Simulation summary

[HSE06] Sn5Ge4Si (R3m): unit-cell volume (hexagonal axes) = 859.0 Å³, number of formula units Z = 3, volume per atom = 28.63 Å³
[PET-OMat-S (machine-learned potential)] In2AsSb (F-43m): unit-cell volume (64 atoms) = 2118 Å³